Calculated properties

When La2MgHfO6 (P21/c) is calculated with DFT (r2SCAN), the averaged LO-phonon energy ELO is 66 meV.